Computed values

| Formula | Symmetry | Case | Theory | Remark | Result | measured |
|---|---|---|---|---|---|---|
| trigonal Ir<sub>3</sub>Si<sub>2</sub> | P-3m1 | (11-20) facet, slab: large | RPBE | - | RPBE E<sub>ad</sub>(OH) -0.12 eV; RPBE E<sub>ad</sub>(OOH) 3.27 eV; RPBE adsorption energy difference (OH minus OOH) -3.398 eV | - |
| tetragonal AgLiB<sub>2</sub>S<sub>4</sub> | I-4 | - | hybrid DFT (HSE06) | - | calculated energy gap 3.03 eV | - |
| cubic PtNi<sub>4</sub>Hf | F-43m | - | DFT (r2SCAN) | - | closest Ni–Ni contact distance 2.35 Å; Hf–Ni nearest-neighbor distance 2.78 Å; Ni–Pt nearest-neighbor distance 2.78 Å | - |
| Chevrel-phase Mo<sub>6</sub>PuSe<sub>8</sub> | - | - | DFT (r2SCAN) | - | net spin moment 0.00 μ_B/atom | - |
| rhombohedral Al<sub>2</sub>La<sub>2</sub>Se | R-3m | - | r2SCAN+rVV10 | - | plasma energy 2.60 eV; RMS Fermi velocity 3.84 ×10⁵ m/s; ρ<sub>0</sub> × λ 30.7 ×10⁻¹⁶ Ω m²; smallest principal plasma frequency 2.56 eV; plasma frequency along the direction where it is highest 2.68 eV; resistivity–mean free path product along the best axis 30.3 ×10⁻¹⁶ Ω m² | - |
| HfTi2Ir | Immm | - | DFT (r2SCAN) | - | Bader volume averaged over Hf sites 16.4 Å3; Bader volume averaged over Ti sites 12.8 Å3; Bader volume averaged over Ir sites 26.4 Å3 | - |
| YSiHBrF3 | Pm | - | DFT (r2SCAN) | - | calculated density 3.44 g/cm³; energy above the lowest-energy combination of other phases 89 meV per atom; atomisation energy per atom 4.80 eV/atom | - |
| orthorhombic MoNbBa<sub>2</sub>N<sub>5</sub> | Cmc2<sub>1</sub> | - | DFT (r2SCAN) | - | Bader volume averaged over Ba sites 23.3 Å3; Bader volume averaged over Nb sites 11.4 Å3; Bader volume averaged over Mo sites 11.6 Å3; Bader volume averaged over N sites 16.3 Å3 | - |
| cubic Sn<sub>4</sub>Zn<sub>3</sub>BaO<sub>12</sub> | Im-3 | vacant O site (Va<sub>O</sub>) | DD-RSH-CAM | further charges may be stable | (1+/2+) level relative to the valence band maximum 3.58 eV; (1+/2+) level's depth below the conduction band minimum 0.52 eV; (0/1+) level relative to the valence band maximum 3.59 eV; (0/1+) level's depth below the conduction band minimum 0.51 eV | - |
| defect chalcopyrite zinc aluminum telluride | - | - | r2SCAN+SOC | - | thermoelectric power of the undoped crystal at 900 K with density-of-states scattering -623 uV/K | - |
| monoclinic Na<sub>2</sub>H<sub>2</sub>P<sub>2</sub>O<sub>7</sub>·6H<sub>2</sub>O | C2/c | - | r2SCAN+rVV10 | - | sodium electric field gradient (V<sub>zz</sub>) 0.32 ×10²¹ V/m²; (V<sub>xx</sub> − V<sub>yy</sub>)/V<sub>zz</sub> at the Na site 0.37; Na quadrupolar coupling magnitude 0.804 MHz; highest zero-field quadrupole resonance frequency of the Na nuclei 0.411 MHz; phosphorus electric field gradient (V<sub>zz</sub>) 5.54 ×10²¹ V/m²; (V<sub>xx</sub> − V<sub>yy</sub>)/V<sub>zz</sub> at the P site 0.92 | - |
| tetragonal AuRb<sub>5</sub>O<sub>2</sub>Te | P4/mmm | - | HISS | - | lowest q = 0 optical phonon frequency ν<sub>opt</sub> (minus sign if imaginary) 46.01 1/cm | - |
| Sb–Se glass (36 at.% Sb and 64 at.% Se) | - | - | r2SCAN+rVV10 | - | mass density (ρ) 5.144 g/cm³; elastic modulus 18.497 GPa; average bond length 2.628 Å; formation energy -0.155 eV/atom | - |
| CsPbI3 | Cmcm | on the lattice of TlPbI3 | DFT (r2SCAN) | - | average electron effective mass 0.47 m_0 | - |
| TlNbI6 | R3 | (11-23) surface | r2SCAN+rVV10 | - | surface formation energy 0.18 J/m2 | - |
| orthorhombic indium sulfide | Cmc2<sub>1</sub> | - | r2SCAN+rVV10 | - | E<sub>form</sub> -0.75 eV/atom | In2S3 (I41/amd): formation enthalpy -85 kcal/mol (298 K) |
| cubic strontium yttrium niobate | Fm-3m | (210) facet | r2SCAN+rVV10 | perhaps lowered by a distortion | surface formation energy 1.33 J/m2 | - |
| rhombohedral InYSe<sub>3</sub> | R3m | - | r2SCAN+rVV10 | - | interlayer sliding barrier 2.72 meV/Å²; sliding energy barrier (higher value if there are two interlayer gaps) 2.72 meV/Å² | - |
| monoclinic Mn<sub>2</sub>Hf<sub>3</sub>Si<sub>4</sub> | C2/m | - | DFT (r2SCAN) | - | mean net atomic charge of Hf from Bader analysis 1.52 e; mean net atomic charge of Mn from Bader analysis -0.03 e; mean net atomic charge of Si from Bader analysis -1.12 e | - |
| ZrTi2Sb | Cmcm | - | DFT (r2SCAN) | - | highest spin moment in any atom-centred sphere 0.71 μ_B | - |
| monoclinic PdNaF<sub>4</sub> | P2<sub>1</sub>/c | - | DFT (r2SCAN) | - | antiferromagnetic ordering temperature 54 K; MFA critical temperature T<sub>c</sub> 138 K; Curie–Weiss θ -147 K; magnon energy bandwidth 74 meV; highest magnon speed 31 km s⁻¹ | - |
| orthorhombic CaZrO3 | Pnma | Zr vacancy | r2SCAN with HSE06 band edges | - | number of unpaired electrons per defect of charge +3 1; number of unpaired electrons per defect of charge +2 0.00; number of unpaired electrons per defect of charge +1 1; number of unpaired electrons per defect of charge 0 0.00; number of unpaired electrons per defect of charge -3 1 | - |
| monoclinic Mn<sub>3</sub>Fe<sub>3</sub>P<sub>4</sub>O<sub>16</sub> | P2<sub>1</sub> | - | r2SCAN+U shifted to the HSE06 gap | - | refractive index along the b axis at 589 nm 1.75; principal refractive index at 589 nm (35° from a) 1.75; refractive index (589 nm, 25° from c) 1.76 | - |
| monoclinic C<sub>4</sub>H<sub>2</sub>N<sub>2</sub>NiO<sub>5</sub>S | P2<sub>1</sub> | - | r2SCAN+rVV10 | - | E(VB) − E(VB−1) in the spin channel of the valence-band maximum 0.01 eV | - |